Computed values

We ran r2SCAN+rVV10 on the Be2SnGeP4 (110) surface [I-4] (remark: about 0.6 eV less on a face of like energy) and found that its E_vac − E_CBM (semilocal DFT) is 4.34 eV and its surface ionization potential (semilocal DFT) is 5.47 eV.